Calculated properties

1. monoclinic CsLiSO3·2H2O (space group Cm, no. 8): r2SCAN frequency of the highest polar LO mode 3465 cm⁻¹
2. trigonal In2Mg2SeS4 (space group P-3m1, no. 164): r2SCAN and r2SCAN+rVV10 frequency of the highest polar LO mode 405 cm⁻¹
3. tetragonal MnCs3Br5 (space group I4/mcm, no. 140): r2SCAN+U+rVV10 and HSE06 frequency of the highest polar LO mode 251 cm⁻¹
4. rhombohedral Ru2Ba6ON6 (space group R-3, no. 148): PBEsol+U frequency of the highest polar LO mode 752 cm⁻¹
5. triclinic CuZn2As2O8 (space group P-1, no. 2): r2SCAN and HSE06 frequency of the highest polar LO mode 918 cm⁻¹
6. rhombohedral Bi2S3 (space group R-3c, no. 167): r2SCAN and r2SCAN+rVV10 frequency of the highest polar LO mode 275 cm⁻¹
7. In4As3P (space group Pmm2): r2SCAN and r2SCAN+rVV10 frequency of the highest polar LO mode 323 cm⁻¹
8. Lu2Si2O7 (space group P21/c): r2SCAN frequency of the highest polar LO mode 1177 cm⁻¹
9. trigonal NiCaSrF6 (space group P-31c, no. 163): r2SCAN+U and HSE06 frequency of the highest polar LO mode 489 cm⁻¹
10. rock-salt LiCl (space group Fm-3m): r2SCAN frequency of the highest polar LO mode 400 cm⁻¹; vs experiment: zone-centre LO phonon 398 cm⁻¹ (NaCl type, infrared reflectivity oscillator fit)
11. trigonal Sr2BaTe3 (space group P-3m1, no. 164): r2SCAN and r2SCAN+rVV10 frequency of the highest polar LO mode 160 cm⁻¹
12. rhombohedral Sn2Ni2NbSc (space group R3m, no. 160): r2SCAN frequency of the highest polar LO mode 280 cm⁻¹
13. rhombohedral ReSc6O12 (space group R-3, no. 148): r2SCAN and HSE06 frequency of the highest polar LO mode 786 cm⁻¹
14. rhombohedral PrKS2 (space group R-3m, no. 166): r2SCAN and r2SCAN+rVV10 frequency of the highest polar LO mode 295 cm⁻¹
15. rhombohedral GaCdSbS (space group R3m, no. 160): r2SCAN and r2SCAN+rVV10 frequency of the highest polar LO mode 344 cm⁻¹
16. triclinic InSe3 (space group P1, no. 1): r2SCAN and r2SCAN+rVV10 frequency of the highest polar LO mode 263 cm⁻¹